First-principles data

MoSeBr$_3$ (P2/c, #13) by r2SCAN+U+rVV10 => distance to the convex hull 160 meV atom⁻¹, mass per unit volume 4.92 g/cm³
BaSi2As2 (P42mc) by r2SCAN+rVV10 => distance to the convex hull 1 meV atom⁻¹, cohesive energy E$_c$ 4.26 eV atom⁻¹, mass per unit volume 4.57 g/cm³
lead diiodate (Pbcn, #60) by r2SCAN+rVV10 => distance to the convex hull 0.0 meV atom⁻¹, cohesive energy E$_c$ 3.23 eV atom⁻¹, mass per unit volume 6.68 g/cm³, ΔH$_f$ (incl. SOC) -0.615 eV atom⁻¹; vs experiment: density = 6.5 g/cm³ (orthorhombic, 298 K); Pb(IO3)2 (phase not stated): formation enthalpy = -505 kJ/mol (298.15 K)
Pm2MnCl8 (C2/m) by r2SCAN+U+rVV10 (remark: 4f levels left out) => distance to the convex hull 39 meV atom⁻¹, mass per unit volume 3.76 g/cm³, net non-4f magnetic moment 5 μB per formula unit